formula, space group, method, vibrational Helmholtz energy A_vib at 50 K [meV/atom], vibrational Helmholtz energy A_vib at 100 K [meV/atom], vibrational Helmholtz energy A_vib at 200 K [meV/atom], vibrational Helmholtz energy A_vib at 298 K [meV/atom], vibrational Helmholtz energy A_vib at 600 K [meV/atom], vibrational Helmholtz energy A_vib at 1000 K [meV/atom]
Chevrel-phase Mo3S4, -, r2SCAN meta-GGA, 46, 44, 32, 10, -96, -294
Ca2BiAlO6, P21/c, r2SCAN meta-GGA, 64, 63, 54, 39, -46, -215
Mg3CoCl8, "R-3m, no. 166", r2SCAN+U+rVV10, 37, 34, 18, -7, -128, -348
CuInSiS4, "I-4, no. 82", r2SCAN meta-GGA, 44, 41, 25, 0.0, -118, -331
Tb2GeB2O8, "Pbcn, no. 60", r2SCAN meta-GGA, 92, 91, 84, 71, 1, -143
BaZn2Al2, "I4/mmm, no. 139", r2SCAN meta-GGA, 27, 22, 1, -32, -176, -426
La3SbO3, "C2/m, no. 12", r2SCAN meta-GGA, 37, 33, 15, -13, -140, -368
Zn2VO3(PO4), "Cm, no. 8", r2SCAN meta-GGA, 79, 77, 68, 51, -33, -197